DFT results

Q: What does PBE give for SnMgSe2 in R-3m?
A: The cell volume (hexagonal axes, Z = 3) is 301.0 Å³ and the volume per atom is 25.08 Å³.

Q: What does r2SCAN give for Ti2AlB2N2 in R-3m?
A: The volume of the unit cell (hexagonal axes, 21 atoms) is 184.2 Å³ and the volume per atom is 8.770 Å³.